DFT results

We ran r2SCAN on orthorhombic NiPt2Ge (Fmmm, no. 69) and found that its volume of the unit cell (Z = 8) is 443.8 Å³.
When Ti3AlC4 (Pm-3m) is calculated with r2SCAN, the volume of the unit cell (8 atoms) is 80.32 Å³ and the volume per atom is 10.04 Å³.
When orthorhombic V3PbO8 (Cmmm, no. 65) is calculated with PBEsol, the volume of the unit cell is 259.4 Å³ and the number of atoms in the cell is 24.
When Cu2CdSnSe4 (Pmm2) is calculated with PET-OMat-S (machine-learned potential), the volume of the unit cell is 203.8 Å³, the number of atoms in the cell is 8 and the volume per atom is 25.48 Å³.